First-principles data

When ordered Sc0.5Ga0.5N in R-3m (at p = 4 GPa) is calculated with HSE03, the calculated smallest valence-to-conduction band gap at the same k-point is 4.020 eV.
When ordered Ge0.25Si0.75 in C2/m is calculated with PBE, the calculated smallest valence-to-conduction band gap at the same k-point is 0.837 eV.